Calculations on the hexagonal InN(11-20)/half-Heusler LiAlSi(110) interface with r2SCAN+rVV10 yield a work of interfacial separation of 1.78 J m-2, a shortest nearest-neighbour distance across the interface of 1.76 Å and an interface dipole potential step ΔV of 0.737 eV.
Calculations on the fcc Pt(100)/orthorhombic OsP2(101) interface with r2SCAN+rVV10 (remark: this method failed a lab check: work of separation) yield a work of interfacial separation of 3.80 J m-2.
Calculations on the β-SiB3(010)/tetragonal CuInS2(101) interface with r2SCAN+rVV10 yield a work of interfacial separation of 1.86 J m-2, a shortest nearest-neighbour distance across the interface of 1.93 Å and an interface dipole potential step ΔV of -0.491 eV.
Calculations on the hexagonal Ru(0001)/hexagonal La10Si8O3(10-10) interface with r2SCAN+rVV10 yield a work of interfacial separation of 3.39 J m-2, a shortest nearest-neighbour distance across the interface of 2.40 Å and a contact potential Vc of 2.13 eV.
Calculations on the orthorhombic SrCaSi(100)/tetragonal HfO2(100) interface with r2SCAN+rVV10 yield a work of interfacial separation of 1.40 J m-2, a shortest nearest-neighbour distance across the interface of 2.31 Å and an interface dipole potential step ΔV of -0.254 eV.
With r2SCAN+rVV10, we obtain for the delafossite PtCoO2(0001)/A15 Nb3Au(110) interface, coincidence cell 2 a work of interfacial separation of 6.77 J m-2, a shortest nearest-neighbour distance across the interface of 2.51 Å and a contact potential Vc of 0.969 eV.
With r2SCAN+rVV10, we obtain for Fm-3m Al(100) on I4/mmm Ca4As2O(001) (remark: this method failed a lab check: work of separation) a work of interfacial separation of 0.837 J m-2.
Calculations on P-3m1 MgBr2(0001) on P-3m1 La2O3(0001) with r2SCAN+rVV10 yield a work of interfacial separation of 0.324 J m-2, a shortest nearest-neighbour distance across the interface of 3.45 Å and an interface dipole potential step ΔV of -0.478 eV.
Calculations on La2SiO5(100) with an Ag(001) overlayer with r2SCAN+rVV10 (remark: this method failed a lab check: a work of adhesion's change between two substrates) yield a work of separation (WoS) of 0.75 J m-2, a work of adhesion (limited to the metal's work of cohesion) of 0.75 J m-2 and a Young contact angle θY of 115 degrees.
With r2SCAN+rVV10, we obtain for baddeleyite-type HfO2(001) with a Sn(100) overlayer (remark: this method failed a lab check: a work of adhesion's change between two substrates) a work of separation (WoS) of 0.68 J m-2, a work of adhesion (limited to the metal's work of cohesion) of 0.68 J m-2 and a Young contact angle θY of 81 degrees.
Calculations on the hexagonal GaN(11-20)/chalcopyrite AgGaTe2(101) interface with r2SCAN+rVV10 yield a work of interfacial separation of 0.672 J m-2, a shortest nearest-neighbour distance across the interface of 2.20 Å and an interface dipole potential step ΔV of 0.232 eV.
With r2SCAN+rVV10, we obtain for Im-3m Mo(100) on Fm-3m BaO(100), fit 2 (remark: this method failed a lab check: work of separation) a work of interfacial separation of 1.25 J m-2.
With r2SCAN+rVV10, we obtain for NaF(110) with an In(101) overlayer (remark: this method failed a lab check: a work of adhesion's change between two substrates) a work of separation (WoS) of 0.42 J m-2, a work of adhesion (limited to the metal's work of cohesion) of 0.42 J m-2 and a Young contact angle θY of 101 degrees.
Calculations on Ag(111) on B-ended ReB2(0001) (rhenium diboride structure) with r2SCAN+rVV10 yield a work of separation (WoS) of 1.70 J m-2, a work of adhesion (limited to the metal's work of cohesion) of 1.70 J m-2, a Young contact angle θY of 68 degrees and an interface spacing of 2.27 Å.
With r2SCAN+rVV10, we obtain for the L21 Co2MnAl(110)/α-W(110) interface a work of interfacial separation of 5.49 J m-2, a shortest nearest-neighbour distance across the interface of 2.48 Å and a contact potential Vc of -0.00183 eV.
With r2SCAN+rVV10, we obtain for Ta-ended Ta2N(10−11) with a CoAl(110) overlayer a work of separation (WoS) of 4.12 J m-2, a work of adhesion (limited to the metal's work of cohesion) of 4.12 J m-2 and an interface spacing of 1.88 Å.
With r2SCAN+rVV10, we obtain for the scheelite-type HfGeO4(001)/cubic SrS(100) interface a work of interfacial separation of 0.48 J m-2, a shortest nearest-neighbour distance across the interface of 2.31 Å and an interface dipole potential step ΔV of 0.74 eV.
Calculations on the tetragonal Ti5Si4(100)/orthorhombic PtGe2(101) interface with r2SCAN+rVV10 yield a work of interfacial separation of 3.31 J m-2, a shortest nearest-neighbour distance across the interface of 2.39 Å and a contact potential Vc of -0.70 eV.
With r2SCAN+rVV10, we obtain for F-43m CuBr(110) on F-43m ZnSe(110) a work of interfacial separation of 0.725 J m-2, a shortest nearest-neighbour distance across the interface of 2.32 Å and an interface dipole potential step ΔV of 0.0872 eV.
Calculations on the rhombohedral Pt3Te4(0001)/rhombohedral RbTbSe2(10-14) interface with r2SCAN+rVV10 (remark: this method failed a lab check: work of separation) yield a work of interfacial separation of 0.36 J m-2.
Calculations on P6422 TaSi2(10-10) on Pmmn Ag3Sn(100) with r2SCAN+rVV10 yield a work of interfacial separation of 2.12 J m-2, a shortest nearest-neighbour distance across the interface of 2.60 Å and a contact potential Vc of -0.61 eV.
With r2SCAN+rVV10, we obtain for Pm-3m Cu3Au(110) on P-3m1 Mg3Nb6O11(11-20) (remark: this method failed a lab check: work of separation) a work of interfacial separation of 1.71 J m-2.
With r2SCAN+rVV10, we obtain for the cubic NbN(100)/orthorhombic Pd2B(010) interface a work of interfacial separation of 1.86 J m-2, a shortest nearest-neighbour distance across the interface of 2.11 Å and a contact potential Vc of -1.32 eV.
Calculations on RuAl(110) on TiSi2(001) (C54 structure) with r2SCAN+rVV10 (remark: this method failed its lab check) yield a work of separation (WoS) of 4.64 J m-2, a work of adhesion (limited to the metal's work of cohesion) of 4.64 J m-2 and a Young contact angle θY of 44 degrees.